Simulation summary

| compound | symmetry | theory | result |
|---|---|---|---|
| SnTa2 | I4/mmm | MACE-MPA-0 (machine-learned potential) | unit cell volume (Z = 2) 113.5 Å³ |
| VZrN2 | P3m1 | DFT-r2SCAN | unit-cell volume 124.9 Å³; number of formula units Z 3 |
| PbY6GeC2 | Fm-3m | PET-MAD-S 1.6 (machine-learned potential) | cell volume 918.9 Å³; number of atoms in the cell 40 |
| WNaSbO6 | R3 | DFT-r2SCAN | unit cell volume (hexagonal axes) 329.9 Å³; number of formula units Z 3; volume per atom 12.22 Å³ |